Q: What does AM05 give for AuPbSb (F-43m)?
A: The cell volume V is 319.0 Å³ and the number of atoms in the cell is 12.

Q: What does r²SCAN+D3(BJ) give for As1 P1 Te3 (C2/m)?
A: The unit-cell volume (Z = 4) is 541.7 Å³.

Task: estimate the r²SCAN+rVV10 result for Nb8MoSe (C2/m).
Answer: unit cell volume 702.0 Å³, number of atoms in the cell 40 and volume per atom 17.55 Å³

Task: estimate the HSE06 hybrid DFT result for La2 O5 Te2 Zr2 (I4/mmm).
Answer: volume of the unit cell 462.0 Å³, number of formula units Z 2 and volume per atom 21.00 Å³

Task: estimate the r²SCAN+D4+SOC result for rubidium potassium copper phosphide (Rb3K2CuP2) (R-3m).
Answer: unit-cell volume (hexagonal axes) 731.2 Å³, number of formula units Z 3 and volume per atom 30.47 Å³

Task: estimate the r2SCAN meta-GGA result for intermetallic Pd4CuIn3 (P4/mmm).
Answer: unit cell volume (8 atoms) 131.4 Å³

Q: What does r2SCAN meta-GGA give for Pt2Cu2P (Ccc2)?
A: The volume of the conventional unit cell is 276.2 Å³, the number of formula units Z is 4 and the volume per atom is 13.81 Å³.

Task: estimate the PET-OMat-S (machine-learned potential) result for antifluorite Mg2Sn (Fm-3m).
Answer: conventional cell volume (Z = 4) 315.2 Å³

Q: What does WC give for rutile VO2 (P4_2/mnm)?
A: The cell volume V is 58.13 Å³ and the number of formula units Z is 2.

Task: estimate the r2SCAN meta-GGA result for As1 Pt15 Ru1 S15 (P1).
Answer: unit cell volume (Z = 1) 554.9 Å³

Q: What does r2SCAN meta-GGA give for TiRu2CN2 (P-3m1)?
A: The cell volume (Z = 1) is 59.44 Å³ and the volume per atom is 9.906 Å³.

Task: estimate the PBE+D3(BJ) result for As1 Ga2 N1 (R3m).
Answer: cell volume (hexagonal axes, 12 atoms) 204.3 Å³